Simulation summary

1. HgI2 on SnS: r2SCAN+rVV10 binding energy E_b 11.99 meV/Å^2, interface spacing 3.49 Å, interfacial dipole shift 0.045 eV
2. MoTe2 on BiTeCl: r2SCAN+rVV10 (remark: unreliable, as it has next to no gap) binding energy E_b 12.1 meV/Å^2, interface spacing 3.53 Å, interfacial dipole shift -0.0643 eV
3. ZrS3 on SnSe2: r2SCAN+rVV10 binding energy E_b 14.5 meV/Å^2, interface spacing 3.38 Å, interfacial dipole shift -0.0807 eV
4. platinum diselenide/molybdenum ditelluride bilayer: r2SCAN+rVV10 binding energy E_b 16.1 meV/Å^2, interface spacing 3.65 Å, interfacial dipole shift 0.167 eV
5. yttrium oxyiodide/tin disulfide bilayer: r2SCAN+rVV10 binding energy E_b 11.3 meV/Å^2, interface spacing 3.63 Å, interfacial dipole shift -0.0550 eV
6. indium monoselenide/PtTeSe bilayer: r2SCAN+rVV10 binding energy E_b 13.4 meV/Å^2, interface spacing 3.41 Å, interfacial dipole shift -0.0961 eV
7. MoTeS/palladium disulfide bilayer: r2SCAN+rVV10 binding energy E_b 16.89 meV/Å^2, interface spacing 3.199 Å, interfacial dipole shift 0.123 eV
8. PtTeS/zirconium disulfide bilayer: r2SCAN+rVV10 binding energy E_b 14.3 meV/Å^2, interface spacing 3.26 Å, interfacial dipole shift 0.0348 eV